- CsLiHgTe₂ (I4̄m2, No. 119), nitrogen atom occupying a tellurium lattice site (N_Te), at the allowed chemical potentials that minimize its formation energy: r2SCAN+rVV10 with HSE06 band edges energy of defect formation with the Fermi level at the gap centre 4.12 eV
- CuTiTe2 (P21/m): r²SCAN Cu-site Vzz 1.56 ×10²¹ V/m², copper electric field gradient (EFG) asymmetry parameter 0.39, magnitude of the Cu quadrupole coupling constant 8.29 MHz, maximum copper nuclear quadrupole resonance (NQR) frequency 4.25 MHz, Ti-site Vzz -3.03 ×10²¹ V/m², titanium electric field gradient (EFG) asymmetry parameter 0.35
- Sr2TbRuO6 (P21/c), at 600 K: r²SCAN lattice thermal conductivity κL 1.8 W/mK, isotopically pure lattice thermal conductivity 1.8 W/mK, phonon thermal conductivity κph in grains of size 100 nm 1.6 W/mK, thermal diffusivity α (lattice only) 0.62 mm²/s, isochoric heat capacity Cv 2.84 MJ/(m³ K), heat-capacity-weighted anharmonic linewidth (% of frequency) 6.5
- amorphous O₇₁.₄₃P₂₈.₅₇: r2SCAN+rVV10 (remark: a learned potential made the glass) harmonic cV at 100 K 0.288 J g⁻¹ K⁻¹, harmonic cV at 150 K 0.433 J g⁻¹ K⁻¹, harmonic cV at 200 K 0.554 J g⁻¹ K⁻¹, harmonic cV at 250 K 0.654 J g⁻¹ K⁻¹, harmonic cV at 300 K 0.738 J g⁻¹ K⁻¹, harmonic cV at 400 K 0.866 J g⁻¹ K⁻¹
- SrPdTeO₆ (P312, No. 149): r2SCAN+rVV10 density ρ 5.54 g/cm³, energy relative to competing phases -59 meV per atom, cohesive energy (E_coh) 4.46 eV per atom
- monoclinic ZrO2 (P21/c), Ca on Zr's site next to Ta on Zr's site: r²SCAN (-/2-) thermodynamic transition level above the valence band edge 4.21 eV
- barium thiosilicate (Ba₂SiS₄) (P2₁/m, No. 11), neutral barium vacancy (V_Ba) (11-fold site), 28-atom simulation cell: r²SCAN calculated widest DOS gap near the Fermi level EF 3.543 eV, calculated energy of the lowest unoccupied state relative to the highest occupied state 0.000 eV
- ZnSn₂As₃ (Cc, No. 9): r2SCAN+rVV10 average Bader volume per Zn atom 16.7 Å3, average Bader volume per Sn atom 26.3 Å3, average Bader volume per As atom 30.6 Å3
- ScCuAuAl (F4̄3m, No. 216): r²SCAN DOS at the Fermi level (SOC included) 0.40 per eV per atom
- V₄Mo₅ (C2/m, No. 12): r²SCAN 44 component of the elastic stiffness tensor in Voigt notation 78.1 GPa, 55 component of the elastic stiffness tensor in Voigt notation 86.2 GPa, 66 component of the elastic stiffness tensor in Voigt notation 129 GPa, 15 component of the elastic stiffness tensor in Voigt notation 19.8 GPa, 25 component of the elastic stiffness tensor in Voigt notation 21.7 GPa, 35 component of the elastic stiffness tensor in Voigt notation -37.2 GPa
- RbV₃O₈ (P2₁/m, No. 11), free carriers (electrons): r2SCAN with spin–orbit coupling Seebeck coefficient at 900 K and a carrier concentration of 1e+18 cm⁻³ -740 μV/K, Seebeck coefficient at 900 K and a carrier concentration of 1e+19 cm⁻³ -542 μV/K, Seebeck coefficient at 900 K and a carrier concentration of 1e+20 cm⁻³ -343 μV/K, Seebeck coefficient at 900 K and a carrier concentration of 1e+21 cm⁻³ -145 μV/K
- lithium vanadium oxyfluoride (Li₂VO₂F) (C2/m, No. 12): HSE calculated band gap Eg 2.5 eV
- Sr₂Ca₂Ag₁₅ (R3̄m, No. 166): r²SCAN density of states at the Fermi energy 0.38 per eV per atom
- MgZn₂Se₃ (I4̄m2, No. 119), (100) facet, film thickness 6.1 Å: HSE03 calculated lowest direct bandgap 2.847 eV
- MgAg₁₂Al₆ (R3̄, No. 148): r²SCAN (ρλ)_max (worst transport axis) 16.8 ×10⁻¹⁶ Ω m²
- Ca2CuO3 (Immm): vdW-DF3-opt2 (remark: in its own antiferromagnetic order) total magnetic moment per atom 0.0 μB/atom
- Na₂AgICl₆ (P1, No. 1): r2SCAN+rVV10 Ag-site Vzz -12.7 ×10²¹ V/m², silver electric field gradient (EFG) asymmetry parameter 0.61, I-site Vzz -172 ×10²¹ V/m², iodine electric field gradient (EFG) asymmetry parameter 0.09, magnitude of the I quadrupole coupling constant 2866 MHz, maximum iodine nuclear quadrupole resonance (NQR) frequency 858 MHz
- La₂AsBr₂ (P3̄m1, No. 164): r2SCAN+rVV10 arsenic 4p band centre (filled states only, Fermi level at zero) -2.75 eV, occupation n_4p per Br atom 5.3, bromine 4p band centre (filled states only, Fermi level at zero) -4.85 eV
- CoAl(110) [Pm3̄m]/CaAgAs(101̄0) [P6̄2m] stack: r2SCAN+rVV10 (remark: this method failed a lab check: work of separation) work of separation W_sep 2.18 J/m²
- tetragonal trisodium phosphate: HSE calculated smallest direct band-gap energy Eg,dir 6.18 eV, calculated electronic band gap Eg with SOC included 6.18 eV
- Cs2PbZn2Se3S (Cm): GGA-PBEsol V/N 29 Å³/atom
- Ba₂SmReO₆ (Fm3̄m, No. 225): r²SCAN shortest Re–O bond length 1.96 angstrom, shortest Sm–O bond length 2.28 angstrom, shortest Ba–O bond length 3.00 angstrom
- C4H6NO5Rh (P21/c): HSE calculated band gap Eg 2.4 eV
- NaYVWO₆ (P2₁, No. 4), gap: own, wavelength: 589, thickness: 30: r2SCAN+U with independent particles and r2SCAN+U's gap spread in the absorption edge across light polarizations 0.10 eV, α at λ = 589 nm 28.14 per μm, maximum theoretical power conversion efficiency (PCE) of a solar absorber layer 30 nm thick 14.3 %, IPA optical dielectric constant 7.24
- HfRhGa (P6̄2m, No. 189), (112̄1) facet, top layer Rh, then Ga: r²SCAN electron work function 4.5 eV
- calcium thiocyanate (Ca(SCN)₂) (C2/c, No. 15), oxygen atom occupying a nitrogen lattice site (O_N), host decomposition products as atomic reservoirs: r2SCAN with HSE06 band edges ΔEf(q = +1) with the Fermi energy at the VBM -0.61 eV, ΔEf(q = 0) with the Fermi energy at the VBM 1.79 eV, ΔEf(q = -1) with the Fermi energy at the VBM 3.82 eV, ΔEf(q = -2) with the Fermi energy at the VBM 7.74 eV, ΔEf(q = -3) with the Fermi energy at the VBM 12.48 eV
- Sc₂MgCrC (P4/mmm, No. 123): r²SCAN magnitude of the Mg quadrupole coupling constant 1.28 MHz, maximum magnesium nuclear quadrupole resonance (NQR) frequency 0.384 MHz, Cr-site Vzz -12.2 ×10²¹ V/m², chromium electric field gradient (EFG) asymmetry parameter 0.00, magnitude of the Cr quadrupole coupling constant 44.1 MHz, maximum chromium nuclear quadrupole resonance (NQR) frequency 22.0 MHz
- Hg₄InGa₇O₁₆ (Pmc2₁, No. 26): HSE calculated electronic band gap Eg with SOC included 2.84 eV
- Hf₃CoRh₂ (P4/mmm, No. 123): r²SCAN intraband plasma frequency 4.57 eV, r.m.s. Fermi speed 4.81 ×10⁵ m/s, λ × ρ0 11.9 ×10⁻¹⁶ Ω m², lowest plasma frequency ωp 2.10 eV, largest intraband plasma frequency 5.39 eV, ρλ along the most favorable axis 8.62 ×10⁻¹⁶ Ω m²
- LaPt₂Sn₂ (P2₁/m, No. 11): r²SCAN La-site Vzz 4.55 ×10²¹ V/m², lanthanum electric field gradient (EFG) asymmetry parameter 0.59, magnitude of the La quadrupole coupling constant 22.7 MHz, maximum lanthanum nuclear quadrupole resonance (NQR) frequency 4.68 MHz
- VMn₂As (Fm3̄m, No. 225): r2SCAN with spin–orbit coupling spin contribution to the magnetization 0.86 T
- ScHf₄Zn₅ (P4/mmm, No. 123), (110) facet, film thickness 9.2 Å: PET-OMat-S (machine-learned potential) surface energy γ 1.5 J/m²